Computed values

* Fe2Ga3Al5 (Pc): r²SCAN unit cell volume 298.6 Å³, number of formula units Z 2
* GaBN₂ (P3m1): LDA volume of the unit cell 34.40 Å³, number of formula units Z 1
* RuCd₂ (I4/mcm): r²SCAN unit cell volume (Z = 4) 230.3 Å³
* Sc₃NiRu₂Ga₃ (P6̄2m): r²SCAN volume of the conventional unit cell 145.0 Å³, number of formula units Z 1
* MoCu₂Al (P4/mmm): MACE-MPA-0 (machine-learned potential) conventional cell volume 53.04 Å³, number of formula units Z 1, volume per atom 13.26 Å³
* PdRu₅Ge₃ (Amm2): MACE-MPA-0 (machine-learned potential) unit cell volume (Z = 2) 266.3 Å³
* LiSr₂Ge₃ (Fmmm): r2SCAN+rVV10 volume of the conventional unit cell (Z = 8) 1182 Å³
* Mg5Ni (P4/mmm): r2SCAN+rVV10 unit cell volume (6 atoms) 115.5 Å³
* CdZnAsI (R3m): PBEsol+D3(BJ) cell volume V (hexagonal axes) 344.8 Å³, number of atoms in the cell 12, volume per atom 28.73 Å³
* Si₂STeSe₂ (Cm): r2SCAN+rVV10 cell volume 353.7 Å³, number of atoms in the cell 12
* Ag₂IrCl₆ (R3̄): r2SCAN+D3(BJ) unit-cell volume (hexagonal axes) 602.9 Å³, number of atoms in the cell 27
* TiZr2Si2 (P4/mbm): LDA conventional cell volume 169.2 Å³, number of formula units Z 2